First-principles data

At the r2SCAN level, BaCuAs2 [Cmcm, no. 63] shows a plasma frequency of 4.72 eV, a rms Fermi velocity of 8.32 ×10⁵ m/s, a resistivity times mean free path of 19.4 ×10⁻¹⁶ Ω m², a lowest plasma frequency of 1.04 eV, a highest plasma frequency of 6.30 eV and a resistivity times mean free path along best axis of 11.0 ×10⁻¹⁶ Ω m².

At the HSE06 with spin–orbit coupling level, mobile electrons in Sr2CaP2 [Cmc21, no. 36] shows a highest power factor over relaxation time (300 K) of 6.9 ×10¹⁰ W/(m K² s), a highest power factor over relaxation time (600 K) of 19 ×10¹⁰ W/(m K² s) and a highest power factor over relaxation time (900 K) of 30 ×10¹⁰ W/(m K² s).

At the r2SCAN+U+rVV10 level, RbMn2PuCl8 [R32] shows a net magnetic moment of 1.2 μB per atom.

At the HSE06 level, C15H18O7 [P21, no. 4] shows a calculated band gap of 5.0 eV.